First-principles data

At the DFT-r2SCAN level, Sr$_{3}$Au$_{4}$P$_{2}$ (C2/m, no. 12) (remark: metallic, and in good metals electrons carry most of the heat) shows a Pugh's ductility index (B/G) of 1.99, a v$_{l}$ of 3.63 km s⁻¹, a transverse acoustic velocity of 1.99 km s⁻¹, an average sound velocity of 2.22 km s⁻¹, a Debye temperature θ$_{D}$ of 229 K and a minimal lattice thermal conductivity (k$_{min}$) of 0.51 W m-1 K-1.
At the DFT (LDA) level, the (010) facet of La$_{2}$AlSi (Amm2, no. 38) (11.2 Å slab) shows an electron work function of 3.21 eV.
According to r2SCAN+rVV10, La3As4 (P21/m) has a crystal density of 6.12 g/cm³, an energy relative to competing phases of 77 meV/atom, a crystal binding energy relative to isolated atoms of 5.07 eV/atom and a density of states at the Fermi level of 0.28 per eV per atom.
At the mBEEF level, a sheet of SnPt2Se6 (P-31m) (2 layers) shows a surface electron affinity (EA) of 4.51 eV.